Calculated properties

monoclinic CsCuPTe₂Se (space group P2₁/c, no. 14) / r2SCAN / unit cell volume: 781.0 Å³ / number of atoms in the cell: 24
full-Heusler TiRu₂Al / MACE-MPA-0 (machine-learned potential) / unit cell volume: 228.0 Å³ / number of atoms in the cell: 16 / volume per atom: 14.25 Å³
trigonal ordered CuS₀.₅Se₀.₅ (space group P3m1, no. 156) / PBEsol / unit cell volume (12 atoms): 214.8 Å³
orthorhombic Be₃SiAs₂Se₂ (space group Pmc2₁, no. 26) / r2SCAN / unit cell volume (Z = 2): 289.8 Å³
rhombohedral Hg₃Zn₂S₅ (space group R3m, no. 160) / PET-MAD-S 1.6 (machine-learned potential) / unit cell volume (hexagonal axes): 700.3 Å³ / number of formula units Z: 3
orthorhombic YWO₄ (space group Cmmm, no. 65) / r2SCAN / unit cell volume (Z = 2): 155.7 Å³
BaSi (space group Pnma) / SevenNet-0 (machine-learned potential) / unit cell volume: 254.2 Å³ / number of atoms in the cell: 8
Cr3Si-type Mo₃Pt / AM05 / unit cell volume (8 atoms): 121.8 Å³